At the HSE06 level, GaNiNd$_3$S$_7$ (P6$_3$) (remark: 4f levels left out) shows a calculated least direct gap of 3.01 eV.

At the r2SCAN+rVV10 level, Tl$_2$TeBr$_6$ (P4/mnc) shows an energy of formation of -0.7 eV per atom.